Calculated properties

We ran r²SCAN+U on BaYZn$_3$CoO$_7$ (Cmc2$_1$) (remark: has imaginary modes; without LO-TO splitting) and found that its top zone-centre optical mode is 668 1/cm.